{"formula": "a-Hf–Pb–O (31.7 at.% Hf, 2.4 at.% Pb and 65.9 at.% O)", "xc": "r2SCAN+rVV10", "remark": "a learned potential made the glass", "density [g/cm³]": 9.44}
{"formula": "PdCs4Ge2O7", "sg": "P-1", "xc": "DFT-r2SCAN", "mean Bader basin volume (Cs) [Å³]": 36.3, "mean Bader basin volume (Pd) [Å³]": 22.1, "mean Bader basin volume (Ge) [Å³]": 8.3, "mean Bader basin volume (O) [Å³]": 17.5}
{"formula": "Rb2GeClBr3", "sg": "Immm", "xc": "DFT-r2SCAN", "hole mass (harmonic mean over directions) [m_e]": 0.169, "median energy of the optical transitions [eV]": 5.528}
{"formula": "GaRuO4", "sg": "P21/c", "xc": "r2SCAN with spin–orbit coupling", "magnetic anisotropy constant [MJ/m³]": 0.60}
{"formula": "CrAgSe2", "sg": "R3m", "xc": "DFT-HSE06", "electronic permittivity": 9.62, "refractive index": 3.10, "birefringence": 0.163, "reflectance below the gap": 0.262, "electronic polarisability [Å³ per formula unit]": 15.0}
{"formula": "HfK2TeO6", "sg": "Fm-3m", "xc": "DFT (LDA)", "mean electron effective mass [m_e]": 0.43}
{"formula": "Ti0.7Ta0.3O1.56N0.39/GaSb", "xc": "r2SCAN with hybrid band edges", "remark": "a learned potential made the glass; this method failed its lab check", "electron barrier [eV]": 0.608, "hole barrier [eV]": 2.64}
{"formula": "Pt2AgB", "sg": "Cmcm", "xc": "DFT-r2SCAN", "plasma frequency [eV]": 5.53, "rms Fermi velocity [×10⁵ m/s]": 8.78, "resistivity times mean free path [×10⁻¹⁶ Ω m²]": 14.8, "lowest plasma frequency [eV]": 3.84, "highest plasma frequency [eV]": 6.50, "resistivity times mean free path along best axis [×10⁻¹⁶ Ω m²]": 10.6}
{"formula": "CaSrSb", "sg": "I4/mmm", "xc": "r2SCAN+rVV10", "density [g/cm³]": 4.05, "energy above competing phases [meV/atom]": -45, "cohesive energy [eV/atom]": 3.44}
{"formula": "CsMgInAs2", "sg": "C2/m", "case": "(010) surface, 4.4 Å film", "xc": "DFT-HSE06", "theoretical smallest direct gap [eV]": 1.907}
{"formula": "GaFe2La", "sg": "P63/mmc", "xc": "AM05", "density of states within about 0.2 eV of the Fermi level [states/eV per atom]": 1.090, "spin polarisation near the Fermi level [%]": -23.07, "largest spin moment on one atom [μB]": 1.362}
{"formula": "GaSr2O3Br", "sg": "P4/nmm", "xc": "r2SCAN+rVV10", "electron mass (in the ab plane) [m_e]": 0.31, "electron mass (along c) [m_e]": 0.82}